First-principles data

[BEEF-vdW] VTiCN (#129): DOS near EF (about ±0.2 eV) = 0.553 states/eV per atom
[HSEsol] RhCuTe4 (#10), +1.6% uniaxial deformation along [100]: DOS near EF (about ±0.2 eV) = 0.233 states/eV per atom
[r2SCAN+SOC] CrC2 (#191), constrained to the CrB2 lattice: DOS near EF (about ±0.2 eV) = 0.360 states/eV per atom, maximum local spin moment = 2.909 μ_B, largest absolute orbital contribution to an atom's magnetic moment = 0.026 μ_B
[PBEsol] Al4N3As (#25): DOS near EF (about ±0.2 eV) = 0.103 states/eV per atom
[SOGGA] MgMn2NAs (Cmcm): DOS near EF (about ±0.2 eV) = 0.894 states/eV per atom
[HSE06] TiCu2Si (F-43m): DOS near EF (about ±0.2 eV) = 0.455 states/eV per atom, average vF = 4.313 10⁵ m/s
[TPSS] AlPN2 (#115), constrained to the AlBN2 lattice: DOS near EF (about ±0.2 eV) = 0.357 states/eV per atom, average vF = 5.995 10⁵ m/s
[PBEsol] Pt4Si (#129), (100) surface plane, 5.9 Å thick film (remark: doubtful): DOS near EF (about ±0.2 eV) = 0.947 states/eV per atom